First-principles data

crystal & symmetry & functional & remark & ω_max(Γ) [cm^-1] \\
\hline
ErCl3 & C2/m & r²SCAN+rVV10 & without LO-TO splitting & 272 \\